TiPd5Sb in P4/mmm / PBEsol (remark: without LO-TO splitting) / highest phonon wavenumber at q = 0 (without LO–TO splitting) 237 cm⁻¹
MgAgSe2O6 in C2/m, +1.2% uniaxial strain along [100] / PBEsol (remark: without LO-TO splitting) / highest phonon wavenumber at q = 0 (without LO–TO splitting) 896 cm⁻¹